DFT results

## Sc6SiGeC2 (Fm-3m), -1.6% (001) biaxial strain
HSE06 results
cell volume per atom: 16.8 Å^3/atom

## TiSnO4 (P-421m)
r2SCAN+rVV10 results
cell volume per atom: 11.2 Å^3/atom

## K2Y2Zr3Pt4Sn3Te4 (I-4m2)
r2SCAN+rVV10 results
cell volume per atom: 26.7 Å^3/atom

## BeB11C3 (Cm)
r2SCAN results
cell volume per atom: 7.1 Å^3/atom